Crystal	Symmetry	Functional	Result
Ni3Sn4(001)/Co2MnSn(110) junction	-	r²SCAN+rVV10	ideal work of separation (W_sep) 2.46 J m-2; shortest interfacial contact distance 2.56 angstrom; contact potential difference V_CPD -0.15 eV
Pr3Si6N11	P4bm, tetragonal	r2SCAN	conduction-band effective mass 1.60 m_e
Ta6Mo5Ir	Immm, orthorhombic	r2SCAN	ε″ (interband, 0.5 eV) 91; ε″ (interband, 0.75 eV) 47; ε″ (interband, 1 eV) 31; ε″ (interband, 1.25 eV) 32; ε″ (interband, 1.5 eV) 28; ε″ (interband, 2 eV) 27
Y3RuZn2	Cmmm, orthorhombic	r2SCAN	elastic stiffness constant C11 132 GPa; elastic stiffness constant C12 48.9 GPa; elastic stiffness constant C13 56.5 GPa; elastic stiffness constant C22 137 GPa; elastic stiffness constant C23 57.4 GPa; elastic stiffness constant C33 106 GPa